Calculations on Cs4Au2PBi (Amm2) with DFT (r2SCAN) yield a unit cell volume of 641.0 Å³ and a number of formula units Z of 2.
With MACE-MPA-0+D3(BJ) (machine-learned potential), we obtain for Hf2S3Se (P-3m1) a unit cell volume (12 atoms) of 265.2 Å³.
With r2SCAN+rVV10, we obtain for zinc tin phosphide (P-4m2) a unit cell volume of 89.36 Å³ and a number of formula units Z of 1.
Calculations on Ni2PtMn (I-4m2) with PET-OMat-S (machine-learned potential) yield a unit cell volume of 100.3 Å³, a number of atoms in the cell of 8 and a volume per atom of 12.54 Å³.
With DFT (r2SCAN), we obtain for K2NiF4-type Ba2RuO4 (I4/mmm) a unit cell volume of 216.7 Å³, a number of atoms in the cell of 14 and a volume per atom of 15.48 Å³.
With DFT-PBEsol, we obtain for GaAg2Sc (Fm-3m) a unit cell volume of 273.9 Å³ and a number of formula units Z of 4.
With DFT (r2SCAN), we obtain for Cd5S4Se (R3m) a unit cell volume (hexagonal axes) of 781.4 Å³ and a number of atoms in the cell of 30.
Calculations on CoZrSc2 (Pnma) with DFT (r2SCAN) yield a unit cell volume (Z = 4) of 322.4 Å³ and a volume per atom of 20.15 Å³.
Calculations on B1-MoN (Fm-3m) with PBE+D2 yield a unit cell volume of 80.76 Å³ and a number of formula units Z of 4.
With SevenNet-l3i5 (machine-learned potential), we obtain for awaruite (FeNi3) a unit cell volume (Z = 1) of 44.28 Å³.
With MACE-MPA-0 (machine-learned potential), we obtain for Ca3Sc2O6 (I4/mmm) a unit cell volume (Z = 2) of 311.3 Å³.
With OFR2, we obtain for Ti3Ni3GeSi2 (P-62m) a unit cell volume of 118.1 Å³, a number of formula units Z of 1 and a volume per atom of 13.12 Å³.